First-principles data

Within r²SCAN, CaZnGe (P6$_3$/mmc) is found to have a unit cell volume (6 atoms) of 129.7 Å³.
Within r2SCAN+rVV10, C$_{14}$H$_{18}$Fe (P$\bar{1}$) is found to have a volume of the conventional unit cell (Z = 2) of 535.9 Å³.
Within r²SCAN, Cs2Ta(O2)F5 (P1) is found to have a unit cell volume (10 atoms) of 188.9 Å³.
Within r2SCAN+rVV10, Ta$_3$SBr$_7$ (Cm) is found to have a cell volume V of 549.6 Å³, a number of atoms in the cell of 22 and a volume per atom of 24.98 Å³.
LaGaAl$_3$ (I4mm) was studied in OFR2, where its unit cell volume (Z = 2) equals 202.8 Å³ and its volume per atom equals 20.28 Å³.
Ge$_2$PtS$_6$ (C2/m) was studied in r2SCAN+rVV10, where its conventional cell volume (Z = 2) equals 354.9 Å³ and its volume per atom equals 19.71 Å³.
SnSi3O8 (C2/m) was studied in GGA-PBEsol, where its volume of the unit cell equals 215.8 Å³ and its number of atoms in the cell equals 24.
Within rev-vdW-DF2, Cs$_3$Li$_2$CuSeS$_2$ (Pmma) is found to have a cell volume V of 517.1 Å³, a number of formula units Z of 2 and a volume per atom of 28.73 Å³.
InCuTiCl6 (P312) was studied in GGA-PBEsol, where its cell volume equals 224.0 Å³ and its number of formula units Z equals 1.
LaCuP (P6$_3$/mmc) was studied in GGA-PBEsol, where its unit cell volume (6 atoms) equals 115.9 Å³.
Ti3NiS6 (R-3) was studied in GFN1-xTB (tight binding) (remark: doubtful: it relaxed to a cell whose proportions differ from the given one's by over 8%), where its conventional cell volume (hexagonal axes) equals 512.5 Å³, its number of atoms in the cell equals 30 and its volume per atom equals 17.08 Å³.
Within GFN1-xTB (tight binding), WMo2S2Se4 (Cm) (remark: doubtful: it relaxed to a cell whose proportions differ from the given one's by over 8%) is found to have a unit cell volume of 335.4 Å³, a number of atoms in the cell of 18 and a volume per atom of 18.63 Å³.
Within r²SCAN, Ru$_2$TaGe (I4/mmm) is found to have a volume of the conventional unit cell (8 atoms) of 117.2 Å³.
Within r2SCAN+rVV10, SiOF$_2$ (P2$_1$2$_1$2$_1$) is found to have a unit cell volume of 201.1 Å³, a number of formula units Z of 4 and a volume per atom of 12.57 Å³.
Within GGA-PBEsol, Pb2CuTeO6 (I4/m) is found to have a conventional cell volume of 257.7 Å³, a number of formula units Z of 2 and a volume per atom of 12.88 Å³.
TaWSi$_2$C$_4$ (P3m1) was studied in GGA-PBEsol, where its unit cell volume (8 atoms) equals 93.96 Å³.